Computed values

[DFT-LDA] MoSnS₂Se₂ [Pm] (remark: doubtful: it includes the strain energy of another functional's geometry): E_form = -0.45 eV per atom
[r2SCAN meta-GGA] Li2Ge2O5 [Ccc2]: E_form = -2.00 eV per atom
[r2SCAN meta-GGA] (Cu₀.₆₂₅P₀.₃₇₅)₂O [Pn-3m], disordered solid solution (remark: The cell didn't keep the structure that is given, since its atoms moved up to 3.6 Å from their sites and it was strained by 7%, so its values are those of a distorted form): E_form = -0.56 eV per atom
[HSE06 hybrid DFT] LiSnBi intermetallic [R-3m] (remark: doubtful: it includes the strain energy of another functional's geometry): E_form = -0.19 eV per atom
[r2SCAN+rVV10] Dy3NTe3 [P21/c]: E_form = -1.80 eV per atom
[r2SCAN+D4] LiC₃₂O₄N₂H₃₃ [P1]: E_form = -0.14 eV per atom
[r2SCAN meta-GGA] Zr₅AlPb₃ intermetallic [P6₃/mcm]: E_form = -0.45 eV per atom
[r2SCAN+rVV10] In(NO₃)₃·5H₂O [C2/c]: E_form = -0.88 eV per atom
[r2SCAN+rVV10] Cd₄MnTeSe₄ [I-4]: E_form = -0.71 eV per atom
[r2SCAN+rVV10] cesium ruthenium chloride Cs₃RuCl₆ [C2/m]: E_form = -1.75 eV per atom
[r2SCAN meta-GGA] Ga2(SeO3)3 [P63/m]: E_form = -1.23 eV per atom; vs experiment: Ga2(SeO3)3 (phase not stated): formation enthalpy = -1823.7 kJ/mol (single crystal, 298.15 K, solution calorimetry)
[HSE06 hybrid DFT] TiNb11 [Cmmm]: E_form = 0.02 eV per atom
[r2SCAN meta-GGA] lanthanum titanium nitride LaTi₄N₆ [Cmcm]: E_form = -1.74 eV per atom
[BEEF-vdW] SiSb₄Se₇ [P-3m1]: E_form = -0.19 eV per atom
[r2SCAN meta-GGA] BaIn₂AgZn intermetallic [I4mm]: E_form = -0.38 eV per atom
[r2SCAN+rVV10] indium monotelluride [C2/m]: E_form = -0.43 eV per atom; vs experiment: InTe (I4/mcm): formation enthalpy = -17.2 kcal/mol (298 K)
[DFT-LDA] BaIr₂Sn₅ intermetallic [Immm] (remark: doubtful: it includes the strain energy of another functional's geometry): E_form = -0.29 eV per atom
[r2SCAN+rVV10] Cu4MnSe4 [I-42m]: E_form = -0.33 eV per atom
[r2SCAN meta-GGA] gallium bismuth arsenide Ga₈BiAs₇ [F-43m]: E_form = -0.36 eV per atom
[r2SCAN meta-GGA] Na₂Sb(SO₄)F₃ [Cmce]: E_form = -2.18 eV per atom
[r2SCAN meta-GGA] BaInSn intermetallic [P6₃/mmc]: E_form = -0.70 eV per atom
[r2SCAN meta-GGA] ytterbium osmium boride YbOsB₂ [Pnma]: E_form = -0.56 eV per atom
[r2SCAN meta-GGA] gold selenide AuSe₂ [P2₁/m]: E_form = -0.06 eV per atom
[AM05] In₃B₃As₄Sb₂ [P3m1]: E_form = 0.35 eV per atom
[r2SCAN meta-GGA] Ca5Zn2Bi [I4/mcm]: E_form = -0.46 eV per atom
[r2SCAN meta-GGA] MgHf₃Pd₁₂ intermetallic [P4/mmm]: E_form = -0.80 eV per atom